Computed values

r²SCAN+rVV10 predicts that silica(001) (P4₁2₁2)/zirconia(001) (P4₂/nmc) has a work of separation of 2.95 J/m², a shortest distance across of 1.64 Å and an interface dipole of 1.42 eV. r²SCAN+rVV10 predicts that sodium chloride (100) (Fm3̄m)/neodymium oxysulfide (011̄1) (P3̄m1) has a work of separation of 0.653 J/m², a shortest distance across of 2.34 Å and an interface dipole of -0.271 eV. r²SCAN+rVV10 predicts that indium phosphate (011) (Cmcm)/ferric oxide (011̄2) (R3̄c) has a work of separation of 1.12 J/m², a shortest distance across of 1.96 Å and an interface dipole of 0.86 eV. r²SCAN+rVV10 gives the interface between iridium(001) and α-silicon nitride-type silicon nitride (0001) (remark: this method failed its lab check) a work of separation of 2.87 J/m², a work of adhesion (at most twice the metal's surface energy) of 2.87 J/m² and a contact angle of 101 degrees. r²SCAN+rVV10 gives dinickel silicide (100) (Pnma)/Cu₂HgSiTe₄(110) (I4̄2m) (remark: this method failed a lab check: work of separation) a work of separation of 1.87 J/m². r²SCAN+rVV10 gives P21/c CaTiSiO5(100) on I-42d CuInSe2(103) a work of separation of 0.584 J/m², a shortest distance across of 2.15 Å and an interface dipole of -1.08 eV. r²SCAN+rVV10 gives Bi₂Te₂Se(0001) (R3̄m)/magnesium selenide (100) (Fm3̄m) a work of separation of 0.32 J/m², a shortest distance across of 3.29 Å and an interface dipole of -0.18 eV. r²SCAN+rVV10 gives Pt₃Te₄(0001) (R3̄m)/InGaAs₂(112) (P4̄m2) [zincblende (110)] (remark: this method failed a lab check: work of separation) a work of separation of 0.37 J/m². r²SCAN+rVV10 predicts that titanium disulfide (0001) (P3̄m1)/aluminum arsenate (0001) (P3₁21) has a work of separation of 0.282 J/m², a shortest distance across of 2.66 Å and an interface dipole of -0.415 eV. r²SCAN+rVV10 predicts that copper(100) (Fm3̄m)/vanadium nitride (100) (Fm3̄m) has a work of separation of 1.86 J/m², a shortest distance across of 2.07 Å and a contact potential of 0.90 eV. r²SCAN+rVV10 predicts that iron palladium (100) (P4/mmm)/InGaSb₂(100) (P4̄m2) [zincblende (110)] (remark: this method failed a lab check: work of separation) has a work of separation of 2.54 J/m². r²SCAN+rVV10 predicts that barium antimonate (112̄0) (P3̄1m)/barium orthostannate (001) (I4/mmm) has a work of separation of 0.91 J/m², a shortest distance across of 1.92 Å and an interface dipole of 2.79 eV. r²SCAN+rVV10 predicts that vanadium aluminum carbide (0001) (P6₃/mmc)/palladium diarsenide (100) (Pa3̄), coincidence cell 2 has a work of separation of 3.63 J/m², a shortest distance across of 2.34 Å and a contact potential of -0.234 eV. r²SCAN+rVV10 predicts that barium magnesium niobate (101̄2) (P3̄m1)/strontium bismuth tantalate (110) (Cmc2₁) has a work of separation of 1.93 J/m², a shortest distance across of 1.95 Å and an interface dipole of 0.01 eV. r²SCAN+rVV10 predicts that gadolinium oxide (110) (Ia3̄)/BST50(100) (I4mm) [perovskite (110)] has a work of separation of 1.31 J/m², a shortest distance across of 2.23 Å and an interface dipole of -1.18 eV. r²SCAN+rVV10 gives molybdenum phosphide (101̄0) (P6̄m2)/Ba₄Ta₂O₉(101̄0) (P6₃/m) (remark: this method failed a lab check: work of separation) a work of separation of 0.31 J/m².